Simulation summary

* tetragonal Au2O2Sr (space group I41/amd): DFT-r2SCAN average electron effective mass 0.24 mₑ
* Li8TaNb7O24 (space group R3), holes: HSE06+SOC S (600 K, doping 1e+18 cm⁻³) 829 μV K⁻¹, S (600 K, doping 1e+19 cm⁻³) 631 μV K⁻¹, S (600 K, doping 1e+20 cm⁻³) 434 μV K⁻¹, S (600 K, doping 1e+21 cm⁻³) 245 μV K⁻¹
* orthorhombic Cu3Er2RbSe5 (space group Cmcm): r2SCAN+rVV10 (remark: 4f moments left out) net magnetization 0.00 μB per atom
* monoclinic Cr2F6In (space group C2), at 300 K: r2SCAN+U wavenumber below which vibrational modes carry 50% of the heat current 41 cm-1, wavenumber below which vibrational modes carry 90% of the heat current 240 cm-1
* tetragonal Au4PtY5 (101) surface (space group P4/mmm), 10.4 Å film: DFT-r2SCAN vacuum work function 3.57 eV
* cubic F12Hg4Rb3 (space group Im-3): DFT-r2SCAN Fermi-level DOS including spin-orbit effects 0.28 per eV per atom
* AgFeCl3I (space group P1): MACE-MPA-0 (machine-learned potential) cell volume per atom 35.8 Å³/atom
* chalcopyrite AgGaTe2, -2.25% uniaxial strain along [110], other dimensions held: DFT-PBEsol E_strained − E_unstrained 3.846 meV per atom, applied uniaxial stress (σ > 0 for tension) -1.863 GPa